Simulation summary

At the r²SCAN level, AgCd2IO6 in R3, #146 shows a m* of holes parallel to the (001) plane of 4.7 m0 and a m*h,∥c of 3.6 m0.
At the r²SCAN level, CaO3Se in P2_1/m, #11 shows an a-axis hole effective mass of 0.66 m0 and an effective hole mass parallel to b of 6.9 m0.
According to r²SCAN+rVV10, C10H16O4 in P2_1, #4 has an effective hole mass parallel to b of 6.6 m0, an effective mass of holes in a direction inclined at 9° to [101] of 12 m0 and an effective mass of holes in a direction inclined at 2° to [10−1] of 40 m0.
According to r²SCAN, F8KPd2Zn in P-1, #2 has a hole effective mass at 5° from the c axis of 1.9 m0, a hole effective mass at 5° from the a axis of 8.3 m0 and a hole mass mh along the reciprocal axis b* of 33 m0.
According to r²SCAN+rVV10, C13H10N4 in Cc, #9 has a m*h,∥c of 1.0 m0 and an a-axis hole effective mass of 4.3 m0.
According to r²SCAN+rVV10, C13H16I2N4O in P-1 has a m*h,∥c of 2.3 m0 and an effective mass of holes in a direction inclined at 17° to [110] of 20 m0.
According to r²SCAN, AgCu2O6Te in C2/c, #15 has an effective mass of holes in a direction inclined at 13° to [10−1] of 3.1 m0, an effective mass of holes in a direction inclined at 13° to [101] of 5.1 m0 and an effective hole mass parallel to b of 18 m0.
According to r²SCAN+rVV10, AlHI in P-1 has a hole mass 19° off the (010) normal of 0.42 m0, a hole effective mass at 11° from the a axis of 0.96 m0 and a hole effective mass at 19° from the c axis of 2.5 m0.
According to r²SCAN, pyroxene-type BiGaO3 has an effective hole mass parallel to b of 1.3 m0, a m*h,∥c of 1.7 m0 and an a-axis hole effective mass of 1.9 m0.
At the r²SCAN+rVV10 level, CsCuNd2Se4 in Cmcm, #63 shows an a-axis hole effective mass of 0.68 m0, a m*h,∥c of 1.9 m0 and an effective hole mass parallel to b of 3.7 m0.
At the r²SCAN level, Cs2GeO12Te3 in R-3m, #166 shows a m* of holes parallel to the (001) plane of 3.9 m0 and a m*h,∥c of 2.1 m0.
At the r²SCAN+rVV10 level, C12H10N2O3 in P-1 shows an effective mass of holes in a direction inclined at 10° to [1−10] of 3.9 m0, an effective mass of holes in a direction inclined at 11° to [11−1] of 12 m0 and an effective mass of holes in a direction inclined at 19° to [111] of 47 m0.
According to r²SCAN+rVV10, CsRbBeI4 in P21/m has an effective hole mass parallel to b of 0.40 m0, a hole effective mass at 4° from the a* axis of 28 m0 and a hole effective mass at 4° from the c axis of 33 m0.
At the r²SCAN+rVV10 level, AsCu2K4Sb in Amm2, #38 shows a m*h,∥c of 0.99 m0, an a-axis hole effective mass of 1.2 m0 and an effective hole mass parallel to b of 5.0 m0.
At the r²SCAN+rVV10 level, CsCu2P2Rb3 in Pm, #6 shows a hole effective mass at 16° from the a axis of 1.6 m0, an effective hole mass parallel to b of 1.8 m0 and a hole effective mass at 16 degrees from the direction perpendicular to the ab plane of 4.0 m0.
At the r²SCAN+U level, Cl6CoCuK2 in P-1, #2 shows an out-of-plane hole effective mass (⊥ ab) of 1.6 m0, a hole effective mass at 2° from the a axis of 4.2 m0 and an effective hole mass along a direction 2 degrees from the crystallographic b axis of 5.6 m0.